Calculated properties

monoclinic N₄Si₄Zn in P2₁/c was studied in r2SCAN, where its conventional cell volume equals 247.9 Å³, its number of atoms in the cell equals 18 and its volume per atom equals 13.77 Å³.
rhombohedral BeS₂Zn in R3m was studied in PET-OMat-S (machine-learned potential), where its conventional cell volume (hexagonal axes, Z = 3) equals 207.5 Å³.
triclinic GeLu₃O₂₄V₇W in P1 was studied in HSE06, where its conventional cell volume equals 419.4 Å³ and its number of atoms in the cell equals 36.
cubic IrMnSnTi in F4̄3m was studied in LDA, where its conventional cell volume (16 atoms) equals 227.9 Å³.
monoclinic AlBi₃In₄Sb₂ in C2 was studied in PBEsol, where its conventional cell volume (Z = 2) equals 705.7 Å³.
Within r2SCAN, Nb3V3GeSi2 in P-62m is found to have a conventional cell volume (Z = 1) of 136.2 Å³.
orthorhombic Al₂GaInP₄ in Pmm2 was studied in r2SCAN, where its conventional cell volume equals 173.2 Å³ and its number of formula units Z equals 1.
Within GFN1-xTB (tight binding), rock-salt AlAs is found to have a conventional cell volume of 132.5 Å³ and a number of formula units Z of 4.
tetragonal Ga₂NaRbSi₂ in P4mm was studied in PBEsol, where its conventional cell volume equals 147.3 Å³ and its number of formula units Z equals 1.
orthorhombic IrRuV₆ in Amm2 was studied in r2SCAN, where its conventional cell volume equals 211.5 Å³, its number of atoms in the cell equals 16 and its volume per atom equals 13.22 Å³.
orthorhombic Au₃Y in Pmmn was studied in r2SCAN, where its conventional cell volume equals 158.7 Å³, its number of formula units Z equals 2 and its volume per atom equals 19.84 Å³.
Within r2SCAN, orthorhombic AgRb₂S₄V in Fddd is found to have a conventional cell volume (Z = 8) of 1830 Å³.
La2Zn6Si3 in P-62m was studied in r2SCAN, where its conventional cell volume equals 204.2 Å³ and its number of atoms in the cell equals 11.
monoclinic AlAs₄GaInSc in Pm was studied in r2SCAN, where its conventional cell volume equals 204.7 Å³ and its number of formula units Z equals 1.
Within rMS-RPBEl, Ge4Te3Se in Pm-3m is found to have a conventional cell volume of 199.8 Å³ and a number of atoms in the cell of 8.
MnIr3Pt2Cu2 in P4mm was studied in r2SCAN, where its conventional cell volume (8 atoms) equals 110.1 Å³.